## tetragonal U3Si2C2 (space group I4/mmm, No. 139), (110) facet, U3Si2C2 termination above U3Si2C2
r²SCAN results
workfunction: 3.30 eV

## hexagonal PtPb, (10-11) facet, Pb termination above Pt
r²SCAN results
workfunction: 4.07 eV

## Sc4Se3S2 (space group C2/m), (101) surface
r²SCAN results
workfunction: 3.61 eV

## tetragonal holmium cobalt silicide HoCo2Si2 (space group I4/mmm, No. 139), (103) facet, Co termination above Si
r²SCAN results
workfunction: 4.19 eV

## Pu2C3-type Y2C3, (100) facet, Y2C termination above Y2C
r²SCAN results
workfunction: 3.14 eV

## orthorhombic intermetallic Y3Co2 (space group Pnnm, No. 58), (010) facet, Co termination above Y
r²SCAN results
workfunction: 3.52 eV

## hexagonal intermetallic U2PdGa3 (space group P6_3/mmc, No. 194), (11-20) facet
r²SCAN results
workfunction: 4.10 eV

## tetragonal samarium molybdenum ruthenium silicide SmMoRuSi2 (space group I-4m2, No. 119), (112) facet
GGA-PBEsol results
workfunction: 4.21 eV